Simulation summary

| compound | symmetry | method | result |
|---|---|---|---|
| ZnGaAl3 | #11 | r2SCAN meta-GGA | plasma frequency 9.67 eV; rms Fermi velocity 12.5 ×10⁵ m/s; resistivity times mean free path 6.94 ×10⁻¹⁶ Ω m²; lowest plasma frequency 8.52 eV; highest plasma frequency 10.33 eV; resistivity times mean free path along best axis 6.14 ×10⁻¹⁶ Ω m² |
| Sr2Pd4Ga3 | #64 | r2SCAN meta-GGA | plasma frequency 3.38 eV; rms Fermi velocity 4.62 ×10⁵ m/s; resistivity times mean free path 21.4 ×10⁻¹⁶ Ω m²; lowest plasma frequency 2.91 eV; highest plasma frequency 3.83 eV; resistivity times mean free path along best axis 16.8 ×10⁻¹⁶ Ω m² |
| Ba2Al2Bi3 | C2/m | r²SCAN+rVV10 | plasma frequency 1.48 eV; rms Fermi velocity 3.61 ×10⁵ m/s; resistivity times mean free path 93.2 ×10⁻¹⁶ Ω m²; lowest plasma frequency 0.74 eV; highest plasma frequency 2.19 eV; resistivity times mean free path along best axis 49.7 ×10⁻¹⁶ Ω m² |
| Zr2NiPd3Al2 | #156 | r2SCAN meta-GGA | plasma frequency 4.35 eV; rms Fermi velocity 4.17 ×10⁵ m/s; resistivity times mean free path 11.7 ×10⁻¹⁶ Ω m²; lowest plasma frequency 3.45 eV; highest plasma frequency 4.74 eV; resistivity times mean free path along best axis 10.2 ×10⁻¹⁶ Ω m² |
| Sc2Mn4Fe3C3 | #15 | r2SCAN meta-GGA | plasma frequency 1.32 eV; rms Fermi velocity 1.33 ×10⁵ m/s; resistivity times mean free path 40.1 ×10⁻¹⁶ Ω m²; lowest plasma frequency 1.10 eV; highest plasma frequency 1.47 eV; resistivity times mean free path along best axis 34.4 ×10⁻¹⁶ Ω m² |
| BaMgPdAl | #160 | r2SCAN meta-GGA | plasma frequency 4.39 eV; rms Fermi velocity 5.41 ×10⁵ m/s; resistivity times mean free path 15.6 ×10⁻¹⁶ Ω m²; lowest plasma frequency 1.88 eV; highest plasma frequency 5.21 eV; resistivity times mean free path along best axis 11.7 ×10⁻¹⁶ Ω m² |
| Y2ZrZn3 | #164 | r2SCAN meta-GGA | plasma frequency 2.57 eV; rms Fermi velocity 3.17 ×10⁵ m/s; resistivity times mean free path 25.7 ×10⁻¹⁶ Ω m²; lowest plasma frequency 2.49 eV; highest plasma frequency 2.73 eV; resistivity times mean free path along best axis 23.9 ×10⁻¹⁶ Ω m² |
| La3RuPd2 | P4/mmm | r2SCAN meta-GGA | plasma frequency 3.78 eV; rms Fermi velocity 5.11 ×10⁵ m/s; resistivity times mean free path 18.9 ×10⁻¹⁶ Ω m²; lowest plasma frequency 3.56 eV; highest plasma frequency 4.20 eV; resistivity times mean free path along best axis 17.4 ×10⁻¹⁶ Ω m² |
| NiV3S6 | #2 | r2SCAN meta-GGA | plasma frequency 1.20 eV; rms Fermi velocity 1.48 ×10⁵ m/s; resistivity times mean free path 53.7 ×10⁻¹⁶ Ω m²; lowest plasma frequency 0.98 eV; highest plasma frequency 1.55 eV; resistivity times mean free path along best axis 33.3 ×10⁻¹⁶ Ω m² |
| MnNi4Zn5 | #123 | r2SCAN meta-GGA | plasma frequency 4.79 eV; rms Fermi velocity 5.37 ×10⁵ m/s; resistivity times mean free path 12.7 ×10⁻¹⁶ Ω m²; lowest plasma frequency 4.47 eV; highest plasma frequency 5.37 eV; resistivity times mean free path along best axis 11.1 ×10⁻¹⁶ Ω m² |
| Ba3Au | Cmcm | r²SCAN+rVV10 | plasma frequency 1.98 eV; rms Fermi velocity 2.77 ×10⁵ m/s; resistivity times mean free path 37.9 ×10⁻¹⁶ Ω m²; lowest plasma frequency 1.78 eV; highest plasma frequency 2.29 eV; resistivity times mean free path along best axis 29.7 ×10⁻¹⁶ Ω m² |
| Pd3AuZn6 | #11 | r2SCAN meta-GGA | plasma frequency 6.24 eV; rms Fermi velocity 8.44 ×10⁵ m/s; resistivity times mean free path 11.3 ×10⁻¹⁶ Ω m²; lowest plasma frequency 4.91 eV; highest plasma frequency 7.67 eV; resistivity times mean free path along best axis 8.11 ×10⁻¹⁶ Ω m² |
| Ag4Se2S | C2/m | r2SCAN meta-GGA | plasma frequency 1.53 eV; rms Fermi velocity 3.54 ×10⁵ m/s; resistivity times mean free path 80.2 ×10⁻¹⁶ Ω m²; lowest plasma frequency 0.89 eV; highest plasma frequency 1.84 eV; resistivity times mean free path along best axis 58.3 ×10⁻¹⁶ Ω m² |
| Y6AlSe3S2 | #12 | r2SCAN meta-GGA | plasma frequency 3.53 eV; rms Fermi velocity 5.37 ×10⁵ m/s; resistivity times mean free path 22.6 ×10⁻¹⁶ Ω m²; lowest plasma frequency 2.77 eV; highest plasma frequency 3.94 eV; resistivity times mean free path along best axis 18.4 ×10⁻¹⁶ Ω m² |
| ZrTiAu6 | #12 | r2SCAN meta-GGA | plasma frequency 3.51 eV; rms Fermi velocity 4.41 ×10⁵ m/s; resistivity times mean free path 19.3 ×10⁻¹⁶ Ω m²; lowest plasma frequency 3.00 eV; highest plasma frequency 3.79 eV; resistivity times mean free path along best axis 17.5 ×10⁻¹⁶ Ω m² |
| La2Pd5Zn2 | #123 | r2SCAN meta-GGA | plasma frequency 4.34 eV; rms Fermi velocity 5.56 ×10⁵ m/s; resistivity times mean free path 15.9 ×10⁻¹⁶ Ω m²; lowest plasma frequency 4.33 eV; highest plasma frequency 4.35 eV; resistivity times mean free path along best axis 15.5 ×10⁻¹⁶ Ω m² |
| Ba2Mg3In5 | #72 | r2SCAN meta-GGA | plasma frequency 3.08 eV; rms Fermi velocity 5.57 ×10⁵ m/s; resistivity times mean free path 31.0 ×10⁻¹⁶ Ω m²; lowest plasma frequency 2.95 eV; highest plasma frequency 3.24 eV; resistivity times mean free path along best axis 29.0 ×10⁻¹⁶ Ω m² |
| Cr6GaAs | #148 | r2SCAN meta-GGA | plasma frequency 0.79 eV; rms Fermi velocity 1.37 ×10⁵ m/s; resistivity times mean free path 138 ×10⁻¹⁶ Ω m²; lowest plasma frequency 0.70 eV; highest plasma frequency 0.94 eV; resistivity times mean free path along best axis 91.2 ×10⁻¹⁶ Ω m² |
| Bi2SbAs | #166 | r²SCAN+rVV10 | plasma frequency 2.41 eV; rms Fermi velocity 6.90 ×10⁵ m/s; resistivity times mean free path 67.9 ×10⁻¹⁶ Ω m²; lowest plasma frequency 2.30 eV; highest plasma frequency 2.46 eV; resistivity times mean free path along best axis 65.4 ×10⁻¹⁶ Ω m² |
| Zr4Ru2Rh | #166 | r2SCAN meta-GGA | plasma frequency 4.29 eV; rms Fermi velocity 5.32 ×10⁵ m/s; resistivity times mean free path 15.6 ×10⁻¹⁶ Ω m²; lowest plasma frequency 4.27 eV; highest plasma frequency 4.30 eV; resistivity times mean free path along best axis 15.6 ×10⁻¹⁶ Ω m² |
| SrIr4Ga6 | P-6m2 | r2SCAN meta-GGA | plasma frequency 3.93 eV; rms Fermi velocity 5.81 ×10⁵ m/s; resistivity times mean free path 20.0 ×10⁻¹⁶ Ω m²; lowest plasma frequency 2.84 eV; highest plasma frequency 5.50 eV; resistivity times mean free path along best axis 11.2 ×10⁻¹⁶ Ω m² |
| LaIr6Ge6 | #191 | r2SCAN meta-GGA | plasma frequency 4.46 eV; rms Fermi velocity 7.10 ×10⁵ m/s; resistivity times mean free path 20.1 ×10⁻¹⁶ Ω m²; lowest plasma frequency 2.07 eV; highest plasma frequency 7.14 eV; resistivity times mean free path along best axis 8.56 ×10⁻¹⁶ Ω m² |
| Mg3Ag4 | I4/mmm | r2SCAN meta-GGA | plasma frequency 7.75 eV; rms Fermi velocity 12.0 ×10⁵ m/s; resistivity times mean free path 10.1 ×10⁻¹⁶ Ω m² |
| NiRhO4 | #10 | r²SCAN+U | plasma frequency 3.06 eV; rms Fermi velocity 2.80 ×10⁵ m/s; resistivity times mean free path 16.2 ×10⁻¹⁶ Ω m²; lowest plasma frequency 2.26 eV; highest plasma frequency 3.43 eV; resistivity times mean free path along best axis 13.4 ×10⁻¹⁶ Ω m² |